formula, space group, theory, result
Bi2Cu2O2TeS, "P4mm, no. 99", HSE06 + SOC, undoped electrical conductivity over relaxation time along the a axis at 300 K 0.026 ×10¹⁸ per Ω m s; undoped electrical conductivity over relaxation time along the a axis at 600 K 0.97 ×10¹⁸ per Ω m s; undoped electrical conductivity over relaxation time along the a axis at 900 K 3.9 ×10¹⁸ per Ω m s; undoped conductivity σ along lattice vector c divided by scattering time τ at 300 K 0.0022 ×10¹⁸ per Ω m s; undoped conductivity σ along lattice vector c divided by scattering time τ at 600 K 0.056 ×10¹⁸ per Ω m s; undoped conductivity σ along lattice vector c divided by scattering time τ at 900 K 0.22 ×10¹⁸ per Ω m s
LaTiAsO2, "Cmcm, no. 63", HSE06 + SOC, undoped conductivity σ along lattice vector c divided by scattering time τ at 300 K 2.6 ×10¹⁸ per Ω m s; undoped conductivity σ along lattice vector c divided by scattering time τ at 600 K 9.4 ×10¹⁸ per Ω m s; undoped conductivity σ along lattice vector c divided by scattering time τ at 900 K 18 ×10¹⁸ per Ω m s
BaAsF, Cmcm, HSE06 + SOC, undoped electrical conductivity over relaxation time along the a axis at 300 K 120 ×10¹⁸ per Ω m s; undoped electrical conductivity over relaxation time along the a axis at 600 K 120 ×10¹⁸ per Ω m s; undoped electrical conductivity over relaxation time along the a axis at 900 K 120 ×10¹⁸ per Ω m s; intrinsic σ/τ along b at 300 K 0.42 ×10¹⁸ per Ω m s; intrinsic σ/τ along b at 600 K 0.42 ×10¹⁸ per Ω m s; intrinsic σ/τ along b at 900 K 0.41 ×10¹⁸ per Ω m s
BaYAgSe2S, "Cmcm, no. 63", r2SCAN + SOC, undoped electrical conductivity over relaxation time along the a axis at 900 K 0.00026 ×10¹⁸ per Ω m s; intrinsic σ/τ along b at 900 K 0.00015 ×10¹⁸ per Ω m s; undoped conductivity σ along lattice vector c divided by scattering time τ at 900 K 0.00010 ×10¹⁸ per Ω m s